First-principles data

crystal & space group & system & method & remark & result & experiment \\
\hline
CaMgSeS & Amm2 & -3.6% uniaxial strain along [010], other dimensions held & r2SCAN & - & lowest optical phonon at the zone centre (negative if imaginary) -119.4 cm⁻¹ & - \\
CaYRu$_2$Si$_4$ & Pm & - & r2SCAN & - & resistivity times mean free path along worst axis 56.8 ×10⁻¹⁶ Ω m² & - \\
La$_2$PdCu & P2$_1$/m & - & r2SCAN & - & elastic constant (C44) 11.1 GPa; elastic constant (C55) 7.9 GPa; elastic constant (C66) 16.8 GPa; elastic constant (C15) -0.2 GPa; elastic constant (C25) 4.2 GPa; elastic constant (C35) -1.7 GPa & - \\
Y$_2$Cu$_2$Au & C2/m & - & r2SCAN & - & colour CIELAB (L*) 81; colour CIELAB (a*) 2; colour CIELAB (b*) 13; colour CIELAB (C*) 14 & - \\
SnTe & Pnma & holes & r2SCAN+SOC & The undoped crystal's own electrons and holes change the coefficient by 10 μV/K or more up to 10¹⁸ per cm³ at 300 K, up to 10¹⁹ at 600 K and up to 10²⁰ at 900 K, and the second set's often at heavier doping and lower temperature too. Those values, of which some even have their sign reversed, hang on the gap, and on giving electrons and holes the same relaxation time. r2SCAN usually makes a gap too narrow. HSE06 gives these bands a gap of 0.37 eV & Seebeck coefficient at 600 K (doping 1e+18 per cm³) -38 μV/K; Seebeck coefficient at 600 K (doping 1e+19 per cm³) 193 μV/K; Seebeck coefficient at 600 K (doping 1e+20 per cm³) 126 μV/K; Seebeck coefficient at 600 K (doping 1e+21 per cm³) 43 μV/K & - \\
Hf$_2$Zn$_3$Ga & Fmmm & In-on-Zn substitution (InZn) (site 2 of 2), 1 in 18 & PBEsol & - & substitution energy 0.5 eV & - \\
Ba4Mn3O10 & Cmce & (010) surface, ending in BaO over Mn & r2SCAN+U & - & moment within spheres of topmost atoms (Mn) 2.46 μB & - \\
MgSi(BO3)2 & R-3 & - & r2SCAN & - & quadrupole coupling size (O) 5.22 MHz; highest NQR line (O) 1.41 MHz & - \\
Co$_2$NiPd & P4/nmm & - & PBEsol & - & density of states within about 0.2 eV of the Fermi level 1.101 states/eV per atom; spin polarisation near the Fermi level -67.83 %; largest spin moment on one atom 1.808 μB; orbital moment of the most magnetic element 0.078 μB; shear modulus (Hill average) 104.9 GPa; Young's modulus (Hill average) 272.2 GPa & - \\
zinc tin trioxide & Pnma & Sn-119 Mossbauer data & r2SCAN & - & isomer shift against CaSnO3 or SnO2 (Sn) 0.11 mm/s; quadrupole splitting (Sn) -0.75 mm/s; field gradient Vzz (Sn) 8.72 ×10²¹ V/m²; field gradient's asymmetry (Sn) 0.47 & - \\
Y$_2$Rh$_2$Ga & Immm & - & r2SCAN & - & electrons per atom (filled shells, Ga 4p) 2.2; band centre from the Fermi level (filled shells, Ga 4p) -3.01 eV & - \\
(100) SnF$_3$ surface & Fm$\bar{3}$m & - & r2SCAN & - & surface energy 0.1 J/m² & - \\
Ga4GeSb2Te & I-42m & - & r2SCAN+SOC & The undoped crystal's own electrons and holes change the coefficient by 10 μV/K or more up to 10¹⁸ per cm³ at 600 K and up to 10¹⁹ at 900 K, and the second set's often at heavier doping and lower temperature too. Those values, of which some even have their sign reversed, hang on the gap, and on giving electrons and holes the same relaxation time. r2SCAN usually makes a gap too narrow. HSE06 gives these bands a gap of 0.74 eV & undoped Seebeck coefficient (a, 300 K) -336 μV/K; undoped Seebeck coefficient (a, 600 K) -205 μV/K; undoped Seebeck coefficient (a, 900 K) -158 μV/K; undoped Seebeck coefficient (c, 300 K) -338 μV/K; undoped Seebeck coefficient (c, 600 K) -170 μV/K; undoped Seebeck coefficient (c, 900 K) -119 μV/K & - \\
Ni2In-type strontium difluoride & P6$_3$/mmc & - & r2SCAN & - & hole mass (in the ab plane) 12 m_e; hole mass (along c) 1.1 m_e & - \\
ordered NbS$_{0.5}$Se$_{1.5}$ & P3m1 & - & rev-vdW-DF2 & without LO-TO splitting & top optical phonon 356 cm⁻¹ & - \\
Ca$_5$LaIn$_4$ & P4/mmm & - & r2SCAN & - & states at the Fermi level per eV per atom of its element (Ca 3d) 0.39; states at the Fermi level per eV per atom of its element (La 5d) 1.79; states at the Fermi level per eV per atom of its element (La 4f) 0.12; states at the Fermi level per eV per atom of its element (In 5s) 0.040; states at the Fermi level per eV per atom of its element (In 5p) 0.57 & - \\
Sn5STe4 & C2/m & - & HSE06 & - & computed gap between filled and empty levels 0.080 eV & - \\
RbKBeI$_4$ & P2$_1$/m & - & HSE06 & - & computed least direct gap 4.95 eV; computed band gap with spin-orbit coupling 4.67 eV; computed least direct gap with spin-orbit coupling 4.67 eV & - \\
Cu$_2$HfSeS$_2$ & C2/m & electron carriers & r2SCAN+SOC & The undoped crystal's own electrons and holes change the coefficient by 10 μV/K or more up to 10¹⁸ per cm³ at 900 K, and the second set's often at heavier doping and lower temperature too. Those values hang on the gap, and on giving electrons and holes the same relaxation time. r2SCAN usually makes a gap too narrow & highest power factor over relaxation time (300 K) 7.8 ×10¹⁰ W/(m K² s); highest power factor over relaxation time (600 K) 18 ×10¹⁰ W/(m K² s); highest power factor over relaxation time (900 K) 24 ×10¹⁰ W/(m K² s) & - \\
Au$_8$Zn$_2$Si & Immm & - & HSE06 & - & computed band gap 0.0 eV & - \\
c-trizirconium tetranitride & I$\bar{4}$3d & - & diffusion Monte Carlo on cohesion (with LDA's fixed nodes, against r2SCAN) & - & correction by diffusion Monte Carlo to the cohesive energy 0.13 eV per atom & - \\
SbP5O14 & Pnma & - & r2SCAN & - & mean Bader charge (Sb) 2.32 e; mean Bader charge (P) 3.87 e; mean Bader charge (O) -1.55 e & - \\
ScAl$_3$N$_4$(010) [Cm] on WN(0001) [P$\bar{6}$m2], which rearranged & - & - & r2SCAN+rVV10 & this method missed its lab check & electronic permittivity of the film along the normal 4.81 & - \\
Fr2ZrW3O12 & C2 & Ba on Fr's site, in the growth that favours it most & r2SCAN with HSE06 band edges & further charges may be stable & formation energy with Fermi level at valence band top (charge +1) -2.44 eV & - \\
Cs$_2$Pd$_2$PtSe$_4$ & Fmmm & - & PBEsol & doubtful & static permittivity 11 & - \\
Hf$_2$WB$_6$ & R$\bar{3}$m & - & r2SCAN & - & net moment 0.0 μB per atom & - \\
Hf$_4$Si$_2$AsS & P$\bar{6}$m2 & - & MACE-MPA-0 (machine-learned potential) & without LO-TO splitting & top optical phonon 366 cm⁻¹ & - \\
Mg6AgIn2 & P-62m & - & r2SCAN & - & resistivity times mean free path along worst axis 17.7 ×10⁻¹⁶ Ω m² & - \\
Y$_2$ScCu$_4$Ge$_2$Si$_2$ & Immm & - & r2SCAN & - & shear modulus 81.4 GPa; Young's modulus 197 GPa; Poisson ratio 0.21; density 6.21 g/cm³; hydrostatic bulk modulus 114 GPa; universal anisotropy index 0.08 & - \\
PdNiCuSb & Pmmm & - & N12 & - & lowest optical phonon at the zone centre (negative if imaginary) 55.61 cm⁻¹ & - \\
cubic gallium monoarsenide & - & Sn-on-Ga substitution (SnGa) & DD-RSH-CAM & further charges may be stable & transition level below conduction band (+1/0) 0.00 eV & GaAs (F-43m): defect level below the conduction band 0.006 eV (for Sn, shallow donor) \\
Mn$_3$ZnN antiperovskite & - & - & r2SCAN & - & quadrupole coupling size (Zn) 0.895 MHz; highest NQR line (Zn) 0.269 MHz; field gradient Vzz (N) 1.09 ×10²¹ V/m²; field gradient's asymmetry (N) 0.00; quadrupole coupling size (N) 0.537 MHz; highest NQR line (N) 0.403 MHz & - \\